Simulation summary

crystal	symmetry	system	functional	remark	result	experiment
Cs2CaMgSb2	P-4m2	-	r²SCAN	-	average volume per atom 40.2 A^3/atom	-
Mo₂TiWS₈	Pmm2	-	HSE06+D3(BJ)	-	near-Fermi-level density of states (DOS, window half-width ≈ 0.4 eV) 0.174 states/eV per atom	-
Bi₃KO₄Br₂	Amm2	-	r²SCAN	-	C11 124 GPa; C12 27.8 GPa; C13 21.5 GPa; C22 123 GPa; C23 21.8 GPa; C33 45.7 GPa	-
ScSe₂	C2/m	600 K	r²SCAN	-	phonon thermal conductivity in the a direction inside one 100 nm grain 0.91 W/mK; intragranular κ_lat along the b axis (grain size 100 nm) 2.9 W/mK; c-axis κ_ph within one 100 nm crystallite 2.7 W/mK	-
RhCoBaAs₂	I4̄m2	-	r2SCAN + SOC	-	magneto-crystalline anisotropy energy density K_MCA 0.10 MJ/m³; magnetic anisotropy ΔE 0.068 meV per magnetic atom	-
Sn₄Pd₁₅Sb	P4/mmm	-	r²SCAN	-	DOS at the Fermi level 0.17 per eV per atom	-
Ga₂Mg₄Sr	Cmmm	-	PET-OMAD-S (machine-learned potential)	-	formation energy per atom -0.24 eV atom⁻¹	-
beta-Ag₂Se	-	-	r2SCAN + SOC	The undoped crystal's own electrons and holes change the coefficient by 10 μV/K or more up to 10²⁰ per cm³ at 300 K, up to 10²⁰ at 600 K and up to 10²¹ at 900 K, and the second set's often at heavier doping and lower temperature too. Those values, of which some even have their sign reversed, hang on the overlap, and on giving electrons and holes the same relaxation time. r2SCAN can close a real gap. HSE06 gives these bands no gap	relaxation-time-normalized electrical conductivity of the undoped crystal parallel to the a axis at 300 K 2.5 ×10¹⁸ per Ω m s; relaxation-time-normalized electrical conductivity of the undoped crystal parallel to the a axis at 600 K 4.2 ×10¹⁸ per Ω m s; relaxation-time-normalized electrical conductivity of the undoped crystal parallel to the a axis at 900 K 6.6 ×10¹⁸ per Ω m s; intrinsic σ/τ along b at 300 K 3.0 ×10¹⁸ per Ω m s; intrinsic σ/τ along b at 600 K 6.1 ×10¹⁸ per Ω m s; intrinsic σ/τ along b at 900 K 9.6 ×10¹⁸ per Ω m s	-
IrRhMg₂	Cm	-	r²SCAN	-	average volume per atom 15.3 A^3/atom	-
double perovskite YNaCs₂Cl₆	-	electrons	HSE06 + SOC	-	S at carrier concentration 1e+18 cm⁻³ and T = 600 K -746 μV K⁻¹; S at carrier concentration 1e+19 cm⁻³ and T = 600 K -548 μV K⁻¹; S at carrier concentration 1e+20 cm⁻³ and T = 600 K -351 μV K⁻¹; S at carrier concentration 1e+21 cm⁻³ and T = 600 K -165 μV K⁻¹	-
post-aragonite SrCO₃	-	-	r²SCAN	elastically unstable	ρ_calc 4.22 g cm⁻³	SrCO3 (strontianite, Pnma): density 3.7 g/cm³
Sn₂BaF₆	C2/c	-	r²SCAN	-	electron mass parallel to the b-axis 0.92 m_0; effective mass of electrons along the crystallographic a axis 1.1 m_0; electron effective mass perpendicular to the ab plane 2.3 m_0	-